Calculated properties

crystal  space group  method  remark  result
Nb-Ru-Co-Al compound NbRuCoAl  Pmmm, No. 47  HSEsol  -  unit cell volume 54.95 Å³; number of formula units Z 1; volume per atom 13.74 Å³
Ca2Co2AgAuGe4  C222  HSE06  not the ground state; doubtful  cell volume 383.2 Å³; number of atoms in the cell 20
Co3NiSi8  Pmmm  GFN1-xTB (tight binding)  -  unit cell volume 166.7 Å³; number of formula units Z 1
Lu-Zr-Pt-Au compound LuZrPtAu₃  Cm, No. 8  PET-MAD-S 1.6 (machine-learned potential)  -  unit cell volume 227.5 Å³; number of atoms in the cell 12
zirconium vanadium sulfide (ZrV₂S₅)  P-1, No. 2  r2SCAN+rVV10  -  unit-cell volume (16 atoms) 306.2 Å³
BaZrWO6  P312  LDA+U  -  cell volume V (Z = 1) 136.9 Å³; volume per atom 15.22 Å³
MgPb5SSe5  P2/m  LDA  -  volume of the unit cell 307.0 Å³; number of formula units Z 1; volume per atom 25.59 Å³
copper thallium oxide (CuTlO₂)  R-3m, No. 166  HISS  -  volume of the conventional unit cell (hexagonal axes, 12 atoms) 176.7 Å³
YCuOTe  P4/nmm  HSE06  -  cell volume V 149.4 Å³; number of formula units Z 2
calcium manganese nitride (CaMn₂N₂)  P-3m1, No. 164  r2SCAN+rVV10  -  unit cell volume (5 atoms) 62.40 Å³
copper tin oxide (CuSn₃O₄)  P4mm, No. 99  optB88-vdW  -  conventional cell volume 143.1 Å³; number of formula units Z 1
CsNaY2Se4  P-6m2  r2SCANh  -  conventional cell volume 232.9 Å³; number of formula units Z 1
hafnium nickel phosphide (HfNiP)  P-6m2, No. 187  r2SCAN  -  unit-cell volume 43.02 Å³; number of atoms in the cell 3
CoGa  P21  r2SCAN  -  unit cell volume (Z = 4) 98.72 Å³
ruthenium niobium oxide (RuNbO₄)  F222, No. 22  MACE-MPA-0 (machine-learned potential)  -  unit cell volume 301.6 Å³; number of formula units Z 4; volume per atom 12.57 Å³
AlIn₂N₂P  I-4m2, No. 119  SevenNet-0 (machine-learned potential)  doubtful: it relaxed to a cell whose proportions differ from the given one's by over 8%  unit cell volume 201.9 Å³; number of formula units Z 2
InCu  Cmcm  TPSS  -  conventional cell volume (8 atoms) 138.4 Å³; volume per atom 17.31 Å³
La₂PN₄  Pnma, No. 62  r2SCAN  -  volume of the unit cell 394.2 Å³; number of atoms in the cell 28
SnZn5S6  P3m1  PBE  -  conventional cell volume 262.7 Å³; number of atoms in the cell 12
FeCoNi  I4mm  EAM (force field)  -  volume of the unit cell (Z = 2) 67.23 Å³
Mn₂Co₂SiGe  P-6m2, No. 187  PBEsol  -  volume of the conventional unit cell 67.74 Å³; number of atoms in the cell 6
EuAgTeF  P4/nmm  PBEsol  -  unit cell volume 168.9 Å³; number of formula units Z 2
scandium yttrium aluminum nitride (Sc₃Y₂Al₂N₇)  R-3m, No. 166  PET-OMat-S (machine-learned potential)  -  unit cell volume (hexagonal axes, 42 atoms) 484.4 Å³
aluminum tantalum carbide (AlTaC₂)  P3m1, No. 156  PET-OMat-S (machine-learned potential)  -  unit-cell volume 96.92 Å³; number of atoms in the cell 8
potassium silver gold antimonide (K₃AgAu₂Sb₂)  C2/m, No. 12  r2SCAN  -  unit cell volume (Z = 2) 491.0 Å³
Zn₆S₄SeTe  P3m1, No. 156  LDA  -  volume of the conventional unit cell (Z = 1) 246.7 Å³
GaAlNP  P3m1  MACE-MPA-0+D3(BJ) (machine-learned potential)  -  volume of the unit cell (4 atoms) 61.19 Å³
zinc-blende magnesium sulfide  -  AM05  -  cell volume V (8 atoms) 182.3 Å³; volume per atom 22.78 Å³
lithium mercury gallium telluride (LiHg₂GaTe₄)  I-42m, No. 121  r2SCAN  -  cell volume 523.5 Å³; number of atoms in the cell 16; volume per atom 32.72 Å³
sodium indium hydride (Na₂InH₅)  P4/mmm, No. 123  SCAN  -  cell volume V (8 atoms) 115.9 Å³
W-Rh compound WRh  Pmma, No. 51  HISS  -  cell volume (4 atoms) 57.23 Å³; volume per atom 14.31 Å³
PbSnS2  Amm2  rVV10  -  cell volume (Z = 2) 208.8 Å³; volume per atom 26.10 Å³